Computed values

crystal, space group, functional, remark, result
ordered MnS₀.₅Te₀.₅, Pmc2₁, PBEsol+DMFT, -, theoretical band gap 0.66 eV
ordered Cd₀.₅Zn₀.₅Se, P4̄m2, a thermal average over PBEsol's bands (fitted to HSE06's), -, electrons' conductivity mass on HSE06's bands 0.130 mₑ
BaGa₂SiSe₆, P1, DFT (r2SCAN), -, energy of formation -1.05 eV per atom
NiSb(101̄1) [P6₃/mmc] contact to WS₂(0001) [P6₃/mmc], -, r2SCAN+rVV10 with HSE06 band edges, this method failed a lab check: a barrier's change between two metals on one substrate, electron barrier 0.71 eV; hole barrier 0.79 eV